Computed values

CeCo2Ni2Si (space group Cmmm) / r²SCAN / unit cell volume 163.0 Å³ / number of formula units Z 2 / volume per atom 13.58 Å³
tetragonal MgAu$_{5}$Ge (space group #123) / r²SCAN / unit cell volume (Z = 1) 128.0 Å³
monoclinic Y$_{4}$PO$_{4}$I (space group #12) / r²SCAN / cell volume (Z = 2) 367.2 Å³
monoclinic CaTeO$_{3}$ (space group #4) / HSE06 / unit cell volume (Z = 6) 530.4 Å³